Measured properties

| formula | volume of the unit cell, lab-measured |
|---|---|
| RbCu4S3 (KCu4S3 type, P4/mmm, 8 atoms per cell, single crystal, X-ray diffraction) | 145.5 Å³, or 18.19 Å³ per atom |